## ordered LaSe1.75S0.25 (P1), temperature: 300, mass of: S, mass: 79.0
Boltzmann equation in r²SCAN, with S's mass set to 79 results
coherence fraction κ_C/(κ_P + κ_C) at 300 K from r2SCAN BTE calculations with one element's mass modified: 10.30 %
4-phonon to total scattering rate ratio τ_4ph⁻¹/τ_tot⁻¹ for heat-carrying modes with one element's mass rescaled (phonon BTE, r2SCAN, 300 K): 7.4 %
mean free path Λ_50 at which the normalized cumulative κ_lat reaches 0.5 (r²SCAN BTE, one element's mass modified, T = 300 K): 15.8 nm
BTE-calculated LTC along the a axis at 300 K using r2SCAN with one element assigned a different mass: 1.92 W/m-K
κ_L along b at 300 K (r2SCAN, phonon BTE, modified mass for one element): 1.69 W/m-K
lattice thermal conductivity along the c axis at 300 K (BTE, r2SCAN, one element's mass modified): 1.90 W/m-K

## magnesium polonide (MgPo) (F-43m), temperature: 300, mass of: Mg, mass: 184.0
Boltzmann equation in r²SCAN+rVV10, with Mg's mass set to 184 results
coherence fraction κ_C/(κ_P + κ_C) at 300 K from r2SCAN BTE calculations with one element's mass modified: 1.39 %
4-phonon to total scattering rate ratio τ_4ph⁻¹/τ_tot⁻¹ for heat-carrying modes with one element's mass rescaled (phonon BTE, r2SCAN, 300 K): 26.9 %
mean free path Λ_50 at which the normalized cumulative κ_lat reaches 0.5 (r²SCAN BTE, one element's mass modified, T = 300 K): 136.5 nm
BTE-calculated LTC along the a axis at 300 K using r2SCAN with one element assigned a different mass: 4.77 W/m-K
κ_L along b at 300 K (r2SCAN, phonon BTE, modified mass for one element): 4.77 W/m-K
lattice thermal conductivity along the c axis at 300 K (BTE, r2SCAN, one element's mass modified): 4.77 W/m-K

## In4RaSe7 (Pc), temperature: 300, mass of: Ra, mass: 40.0
Boltzmann equation in r²SCAN, with Ra's mass set to 40 results
coherence fraction κ_C/(κ_P + κ_C) at 300 K from r2SCAN BTE calculations with one element's mass modified: 44.60 %
4-phonon to total scattering rate ratio τ_4ph⁻¹/τ_tot⁻¹ for heat-carrying modes with one element's mass rescaled (phonon BTE, r2SCAN, 300 K): 20.7 %
mean free path Λ_50 at which the normalized cumulative κ_lat reaches 0.5 (r²SCAN BTE, one element's mass modified, T = 300 K): 8.4 nm
BTE-calculated LTC along the a axis at 300 K using r2SCAN with one element assigned a different mass: 0.39 W/m-K
κ_L along b at 300 K (r2SCAN, phonon BTE, modified mass for one element): 0.34 W/m-K
lattice thermal conductivity along the c axis at 300 K (BTE, r2SCAN, one element's mass modified): 0.35 W/m-K